First-principles data

Within LDA, HgZn3S2Te2 [R3m] is found to have a volume of the conventional unit cell (hexagonal axes, 24 atoms) of 582.5 Å³.
tetragonal V$_{2}$Ag$_{3}$ [I4/mmm, #139] was studied in r2SCAN, where its volume of the conventional unit cell (10 atoms) equals 155.6 Å³.
tetragonal Cu$_{2}$MgSiS$_{4}$ [I$\bar{4}$2m, #121] was studied in r2SCANh, where its volume of the conventional unit cell (16 atoms) equals 297.8 Å³ and its volume per atom equals 18.61 Å³.
rhombohedral MgIn [R$\bar{3}$m, #166] was studied in PBEsol, where its volume of the conventional unit cell (hexagonal axes, 6 atoms) equals 136.8 Å³.
tetragonal Ba$_{3}$In$_{2}$O$_{6}$ [I4/mmm, #139] was studied in SevenNet-l3i5 (machine-learned potential), where its volume of the conventional unit cell equals 398.6 Å³ and its number of atoms in the cell equals 22.
cubic GeCoSi [F$\bar{4}$3m, #216] was studied in PET-OMat-S (machine-learned potential), where its volume of the conventional unit cell equals 167.7 Å³ and its number of atoms in the cell equals 12.
CdCl2 [P-3m1] was studied in r2SCAN+D4, where its volume of the conventional unit cell (3 atoms) equals 75.30 Å³.
Within r2SCAN, tetragonal TaNi$_{9}$Sb$_{2}$ [P4/mmm, #123] is found to have a volume of the conventional unit cell of 149.2 Å³ and a number of atoms in the cell of 12.
Mg8SeTe7 [Pmm2] was studied in LDA, where its volume of the conventional unit cell (16 atoms) equals 513.4 Å³ and its volume per atom equals 32.09 Å³.
Within r2SCAN, cubic In$_{3}$GaO$_{6}$ [Ia$\bar{3}$, #206] is found to have a volume of the conventional unit cell of 980.8 Å³ and a number of atoms in the cell of 80.
spinel magnesium indate was studied in PBEsol, where its volume of the conventional unit cell (Z = 8) equals 717.7 Å³.
C16H16N2O10Zn [P1] was studied in r2SCAN+rVV10, where its volume of the conventional unit cell (45 atoms) equals 409.5 Å³.